Calculated properties

* YbGeF7 (space group No. 4): HSE06 computed band gap 6.3 eV
* CaSiTeO6 (space group No. 188), uniaxial strain ∥ [0001]: +4.5%, transverse dimensions constant: HSE06 computed band gap 5.3 eV
* LiAg3I4 (space group I-42m), +3% biaxial strain in the (001) plane, other dimensions held: r²SCAN+D3(BJ) computed band gap 2.4 eV
* ScCl (space group No. 166): HSE06 computed band gap 0.0 eV